DFT results

Within HSE06 hybrid DFT, Ge on Y's site next to N on O's site in cubic Y2O3 in Ia-3 (remark: some electrons of Ge_Y–N_O(-3) may be the host's own; shallow levels aren't counted) is found to have a lower limit of the stable charge-state range of -3 e. W_Hf in m-HfO2 was studied in HSE06 hybrid DFT (remark: some electrons of W_Hf(-3) may be the host's own; shallow levels aren't counted), where its lower limit of the stable charge-state range equals -3 e. The Vac_O–Vac_In pair in c-In2O3 was studied in HSE06 hybrid DFT (remark: shallow levels aren't counted), where its lower limit of the stable charge-state range equals -1 e. Within HSE06 hybrid DFT, C on Si's site next to a vacancy of O in α-quartz SiO2 in P3221 (remark: some electrons of C_Si–v_O(-3) may be the host's own; C_Si–v_O(-3) may not be converged; shallow levels aren't counted) is found to have a lower limit of the stable charge-state range of -3 e. Within HSE06 hybrid DFT, the Vac_N–Si_Ga pair in GaN (remark: shallow levels aren't counted) is found to have a lower limit of the stable charge-state range of 0 e. Within HSE06 hybrid DFT, C on O's site next to Ti on Ga's site in beta-Ga2O3 in C2/m (remark: shallow levels aren't counted) is found to have a lower limit of the stable charge-state range of -1 e. The Ga_Mg–B_Mg pair in MgO was studied in HSE06 hybrid DFT (remark: B_Mg–Ga_Mg(-3) has rearranged away from the named sites; the host may rearrange around B_Mg–Ga_Mg(-3); some electrons of B_Mg–Ga_Mg(-3) may be the host's own; shallow levels aren't counted), where its lower limit of the stable charge-state range equals -3 e. Within HSE06 hybrid DFT, Ti on Si's site next to interstitial H in beta-Si3N4 in P63/m (remark: some electrons of Ti_Si–H_i(-3) may be the host's own; shallow levels aren't counted) is found to have a lower limit of the stable charge-state range of -3 e.